Sc2S3 in Fddd was studied in r²SCAN, where its rms displacement along one axis at 298 K (Sc) equals 0.086 Å and its rms displacement along one axis at 298 K (S) equals 0.085 Å.

Y3Ag2In3 in P-62m was studied in r²SCAN, where its shear modulus equals 31.7 GPa, its Young's modulus equals 82.5 GPa, its Poisson ratio equals 0.30, its density equals 6.98 g/cm³, its hydrostatic bulk modulus equals 67.9 GPa and its universal anisotropy index equals 1.2.

I6PbTl4 in Pbam was studied in r2SCAN+rVV10 (remark: without LO-TO splitting), where its highest zone-center phonon equals 112 cm-1.

Within HSE06, O-site N in hexagonal lanthanum oxide in P-3m1 (remark: the host may rearrange around N_O(+7); N_O(+7) may not be converged; shallow levels aren't counted) is found to have a highest stable charge of 7 e.